Calculations on V2Ag2C (space group R-3m, No. 166) with PET-OMat-S (machine-learned potential) yield a lowest optical phonon at the zone centre (negative if imaginary) of 61.92 cm⁻¹.

With r2SCAN meta-GGA, we obtain for Rh3Co (space group Pm-3m, No. 221) a lowest optical phonon at the zone centre (negative if imaginary) of 154.6 cm⁻¹.

Calculations on NbMn4Pb (space group F-43m, No. 216) with MACE-MPA-0 (machine-learned potential) yield a lowest optical phonon at the zone centre (negative if imaginary) of 76.49 cm⁻¹.

Calculations on MgGdCu2 (space group Fm-3m, No. 225) with DFT (PBEsol) yield a lowest optical phonon at the zone centre (negative if imaginary) of 77.93 cm⁻¹.

Calculations on SiGe (space group P63mc) with DFT (PBEsol) yield a lowest optical phonon at the zone centre (negative if imaginary) of 61.18 cm⁻¹.

With HSE06 hybrid DFT, we obtain for SrBiAsO6 (space group P312, No. 149) (+2.4% (0001) biaxial strain) a lowest optical phonon at the zone centre (negative if imaginary) of 116.5 cm⁻¹.

With DFT (PBEsol), we obtain for In2Al2NP3 (space group Amm2) (-3% biaxial strain in the (001) plane) a lowest optical phonon at the zone centre (negative if imaginary) of 42.18 cm⁻¹.

With r2SCAN+D3(BJ)-ATM, we obtain for InGaB2N4 (space group Amm2, No. 38) ([010] axis strained uniaxially by +2.4%) a lowest optical phonon at the zone centre (negative if imaginary) of -167.8 cm⁻¹, a mean electronic relative permittivity of 5.905 and a long-wavelength refractive index (mean over directions) of 2.430.

Calculations on Tl2H2I3Br (space group Fmm2, No. 42) (+1% (001) biaxial strain) with HISS yield a lowest optical phonon at the zone centre (negative if imaginary) of -62.41 cm⁻¹.

Calculations on B7P2As3Sb2 (space group R3m, No. 160) (+3.6% (11-20) biaxial strain) with PET-MAD-S 1.6 (machine-learned potential) yield a lowest optical phonon at the zone centre (negative if imaginary) of 62.46 cm⁻¹.

With HSE06 hybrid DFT, we obtain for Nb3Ni2 (space group I4/mmm, No. 139) (same cell size and shape as Nb3Pd2) a lowest optical phonon at the zone centre (negative if imaginary) of 86.66 cm⁻¹.

Calculations on CuAgGeS2Te (space group Cm) (+3% biaxial strain in the (010) plane) with PET-MAD-S 1.6 (machine-learned potential) yield a lowest optical phonon at the zone centre (negative if imaginary) of 40.44 cm⁻¹.

Calculations on Sc2PBi (space group P63/mmc) (+1.5% biaxial strain in the (11-20) plane) with r2SCAN meta-GGA yield a lowest optical phonon at the zone centre (negative if imaginary) of 55.09 cm⁻¹.

Calculations on HfSiGe2O8 (space group Pmmm) with PET-MAD-S 1.6 (machine-learned potential) yield a lowest optical phonon at the zone centre (negative if imaginary) of 96.00 cm⁻¹.

With r2SCAN meta-GGA, we obtain for La5YAu4Ag2 (space group I4mm, No. 107) a lowest optical phonon at the zone centre (negative if imaginary) of 13.58 cm⁻¹.

Calculations on PbBiO2F (space group P2_1/m, No. 11) with r2SCAN meta-GGA yield a lowest optical phonon at the zone centre (negative if imaginary) of 47.66 cm⁻¹, a mean electronic relative permittivity of 4.622 and a long-wavelength refractive index (mean over directions) of 2.150.

With rev-vdW-DF2, we obtain for ZrRu2Sn (space group Fm-3m) (-1% biaxial strain in the (001) plane) a lowest optical phonon at the zone centre (negative if imaginary) of 182.4 cm⁻¹.

Calculations on TiCrPd4 (space group C2/m, No. 12) with MACE-MPA-0 (machine-learned potential) (remark: not the ground state) yield a lowest optical phonon at the zone centre (negative if imaginary) of 81.94 cm⁻¹.

With r2SCAN meta-GGA, we obtain for In2GaN3 (space group P-3m1, No. 164) ([0001] axis strained uniaxially by +1.5%) a lowest optical phonon at the zone centre (negative if imaginary) of 80.95 cm⁻¹.

With rVV10, we obtain for OsO4 (space group I-42m, No. 121) (pressurized to 8 GPa) a lowest optical phonon at the zone centre (negative if imaginary) of 186.2 cm⁻¹.

With PET-OMat-S (machine-learned potential), we obtain for Rh7Ga (space group Fm-3m, No. 225) (same cell size and shape as Co7Ga) a lowest optical phonon at the zone centre (negative if imaginary) of 158.3 cm⁻¹.

With optPBE-vdW, we obtain for hexagonal InGaO3 (pressurized to 3 GPa) a lowest optical phonon at the zone centre (negative if imaginary) of 81.25 cm⁻¹.

Calculations on CoMn7 (space group Fm-3m, No. 225) (same cell size and shape as CoNi7) with PET-OMat-S (machine-learned potential) yield a lowest optical phonon at the zone centre (negative if imaginary) of 107.3 cm⁻¹.

Calculations on InVO4 (space group F-43m) with HSE06 hybrid DFT yield a lowest optical phonon at the zone centre (negative if imaginary) of -47.32 cm⁻¹.